DFT results

r2SCAN gives BaAsTeO6 (space group P312, no. 149) a nearest neighbours (As–O) of 1.86 Å, a nearest neighbours (Te–O) of 2.06 Å and a nearest neighbours (Ba–O) of 2.71 Å. r2SCAN predicts that Na2Pb2(CO3)3 (space group Amm2, no. 38) has a nearest neighbours (C–O) of 1.28 Å, a nearest neighbours (Na–O) of 2.37 Å and a nearest neighbours (Pb–O) of 2.55 Å. r2SCAN gives Na2Mn2SiSe6 (space group C2/m, no. 12) a nearest neighbours (Si–Se) of 2.44 Å, a nearest neighbours (Mn–Se) of 2.58 Å and a nearest neighbours (Na–Se) of 2.98 Å. r2SCAN predicts that intermetallic La2Pt3InGa4 (space group P-4m2, no. 115) has a nearest neighbours (Pt–Ga) of 2.47 Å, a nearest neighbours (In–Ga) of 2.68 Å and a nearest neighbours (La–Ga) of 3.32 Å. r2SCAN gives Rb3YF6 (space group Fm-3m) a nearest neighbours (Y–F) of 2.16 Å and a nearest neighbours (Rb–F) of 2.63 Å. r²SCAN+rVV10 gives the magnesium aluminum selenide Mg3Al2Se6 (space group R3, no. 146) a nearest neighbours (Al–Se) of 2.40 Å and a nearest neighbours (Mg–Se) of 2.46 Å. r²SCAN+rVV10 predicts that Rb2SiS3 (space group C2/m) has a nearest neighbours (Si–S) of 2.07 Å and a nearest neighbours (Rb–S) of 3.26 Å. r2SCAN gives intermetallic CaPt3Sn2 (space group P6/mmm, no. 191) a nearest neighbours (Pt–Sn) of 2.71 Å and a nearest neighbours (Ca–Sn) of 3.33 Å.